Calculated properties

cubic In3Al5O12 (Ia-3d, #230) by r²SCAN, harmonic, at constant volume → harmonic heat capacity at 298 K by r2SCAN 350 J/(mol K)
Pd2ZnBi (P4/mmm) by DFT-r2SCAN → energy above hull 134 meV/atom, cohesive energy 3.30 eV/atom, states at Fermi level 0.35 per eV per atom, unenhanced Sommerfeld coefficient 3.36 mJ/(mol K²), density 11.48 g/cm³, formation energy with spin-orbit coupling -0.274 eV/atom